1. Sr2Pt3CuAl4 (P-4m2): r2SCAN real part of the dielectric constant at a wavelength of 633 nm -12, ε$_{2}$ at 633 nm 14
2. Lu2Os2Si2C (C2/m): r2SCAN real part of the dielectric constant at a wavelength of 633 nm 6.5, ε$_{2}$ at 633 nm 16
3. In$_{2}$LaPd$_{9}$ (P4/mmm, no. 123): r2SCAN real part of the dielectric constant at a wavelength of 633 nm 1.8, ε$_{2}$ at 633 nm 23
4. Al$_{2}$Ca$_{2}$Ga$_{2}$Sr (R$\bar{3}$m, no. 166): r2SCAN real part of the dielectric constant at a wavelength of 633 nm 12, ε$_{2}$ at 633 nm 39
5. AlCa$_{2}$Ga$_{6}$ (P$\bar{3}$m1, no. 164): r2SCAN real part of the dielectric constant at a wavelength of 633 nm -8.0, ε$_{2}$ at 633 nm 30
6. Cu5Ga6 (Immm): r2SCAN real part of the dielectric constant at a wavelength of 633 nm -30, ε$_{2}$ at 633 nm 31
7. GaNiSrZn$_{2}$ (P4/mmm, no. 123): r2SCAN real part of the dielectric constant at a wavelength of 633 nm 12, ε$_{2}$ at 633 nm 20
8. MgZr6Bi2 (P-62m): r2SCAN real part of the dielectric constant at a wavelength of 633 nm 1.0, ε$_{2}$ at 633 nm 21
9. La2YCBi (P4/mmm): r2SCAN+rVV10 real part of the dielectric constant at a wavelength of 633 nm 1.6, ε$_{2}$ at 633 nm 6.4
10. CaMnIrSi2 (I-4m2): r2SCAN real part of the dielectric constant at a wavelength of 633 nm 3.3, ε$_{2}$ at 633 nm 19
11. GaTe$_{4}$Y$_{5}$ (I4/m, no. 87): r2SCAN+rVV10 real part of the dielectric constant at a wavelength of 633 nm 3.6, ε$_{2}$ at 633 nm 8.4
12. Ag$_{2}$BaLaSb$_{2}$ (P$\bar{3}$m1, no. 164): r2SCAN+rVV10 real part of the dielectric constant at a wavelength of 633 nm 15, ε$_{2}$ at 633 nm 19
13. B$_{2}$CrHf (Amm2, no. 38): r2SCAN real part of the dielectric constant at a wavelength of 633 nm 3.5, ε$_{2}$ at 633 nm 22
14. Y2PdAu3Al4 (P-4m2): r2SCAN real part of the dielectric constant at a wavelength of 633 nm -6.6, ε$_{2}$ at 633 nm 12
15. CuHfNb (P4/nmm, no. 129): r2SCAN real part of the dielectric constant at a wavelength of 633 nm 5.3, ε$_{2}$ at 633 nm 25
16. AcAu$_{2}$RbSb$_{2}$ (P$\bar{3}$m1, no. 164): r2SCAN+rVV10 real part of the dielectric constant at a wavelength of 633 nm 1.8, ε$_{2}$ at 633 nm 14
17. AsNi$_{6}$Sn (P4/mmm, no. 123): r2SCAN real part of the dielectric constant at a wavelength of 633 nm -13, ε$_{2}$ at 633 nm 22
18. CoCu$_{2}$Ga (P4/mmm, no. 123): r2SCAN real part of the dielectric constant at a wavelength of 633 nm -0.05, ε$_{2}$ at 633 nm 19
19. AgAu$_{2}$BaGa (I$\bar{4}$m2, no. 119): r2SCAN real part of the dielectric constant at a wavelength of 633 nm -10, ε$_{2}$ at 633 nm 14
20. FeNi$_{5}$Zn$_{4}$ (P4/mmm, no. 123): r2SCAN real part of the dielectric constant at a wavelength of 633 nm -7.9, ε$_{2}$ at 633 nm 16
21. Mg6NiCu (Amm2): r2SCAN real part of the dielectric constant at a wavelength of 633 nm -22, ε$_{2}$ at 633 nm 21
22. LaScCu10 (Pmmm): r2SCAN real part of the dielectric constant at a wavelength of 633 nm -4.8, ε$_{2}$ at 633 nm 10
23. RhW$_{2}$ (I4/mmm, no. 139): r2SCAN real part of the dielectric constant at a wavelength of 633 nm -0.48, ε$_{2}$ at 633 nm 34
24. CuP (Cmcm, no. 63): r2SCAN real part of the dielectric constant at a wavelength of 633 nm 2.5, ε$_{2}$ at 633 nm 8.2
25. In15GaBi4 (P4/mmm): r2SCAN+rVV10 real part of the dielectric constant at a wavelength of 633 nm -29, ε$_{2}$ at 633 nm 24
26. Mg$_{3}$Ni$_{2}$Zn (Fd$\bar{3}$m, no. 227): r2SCAN real part of the dielectric constant at a wavelength of 633 nm -13, ε$_{2}$ at 633 nm 21
27. AuBi$_{6}$Pd (R$\bar{3}$, no. 148): r2SCAN+rVV10 real part of the dielectric constant at a wavelength of 633 nm -19, ε$_{2}$ at 633 nm 24
28. LaZnTl (P63/mmc): r2SCAN real part of the dielectric constant at a wavelength of 633 nm -1.7, ε$_{2}$ at 633 nm 18
29. CuLa$_{2}$N (Cmcm, no. 63): r2SCAN real part of the dielectric constant at a wavelength of 633 nm 3.0, ε$_{2}$ at 633 nm 11
30. Cu$_{2}$MgS$_{4}$Sb (I$\bar{4}$2m, no. 121): r2SCAN real part of the dielectric constant at a wavelength of 633 nm 8.7, ε$_{2}$ at 633 nm 2.5
31. trigonal rubidium lithium thallium fluoride Rb3LiTl2F9 (P-3m1): r2SCAN real part of the dielectric constant at a wavelength of 633 nm 0.73, ε$_{2}$ at 633 nm 1.1
32. Co$_{4}$HfRu (F$\bar{4}$3m, no. 216): r2SCAN real part of the dielectric constant at a wavelength of 633 nm -5.2, ε$_{2}$ at 633 nm 24